Rb2NaGdF6 [I4/m] by r²SCAN -> centre of the filled Rb p states -7.67 eV
Rb2LiGaF6 [#225] by r²SCAN -> centre of the filled Rb p states -6.14 eV
Rb2MgZnF6 [#225] by r²SCAN -> centre of the filled Rb p states -6.71 eV
Rb2LiAlF6 [#225] by r²SCAN -> centre of the filled Rb p states -6.21 eV
rubidium hexafluorohafnate(IV) (Rb2HfF6) [#164] by r²SCAN -> centre of the filled Rb p states -6.25 eV, height of the F p band's lower edge above the Rb p band's upper edge 3.85 eV
rubidium hexafluoroscandate (Rb3ScF6) [#14] by r²SCAN -> centre of the filled Rb p states -6.81 eV, height of the F p band's lower edge above the Rb p band's upper edge 4.98 eV
rubidium fluoroberyllate (Rb2BeF4) [#70] by r²SCAN -> centre of the filled Rb p states -6.98 eV
Rb2LiScF6 [#225] by r²SCAN -> centre of the filled Rb p states -6.35 eV, height of the F p band's lower edge above the Rb p band's upper edge 3.82 eV
Rb2KHoF6 [Fm-3m] by r²SCAN -> centre of the filled Rb p states -7.39 eV, height of the F p band's lower edge above the Rb p band's upper edge 6.00 eV